At the Boltzmann equation in r2SCAN+U level, Bi1 O12 Tb1 V2 W2 in Pc, #7 shows a κ_C/(κ_P + κ_C) at T = 300 K (r2SCAN+U phonon BTE) of 15.28 % and a mean fractional phonon linewidth ⟨Γ/ω⟩ at T = 300 K from r²SCAN+U of 2.0 %.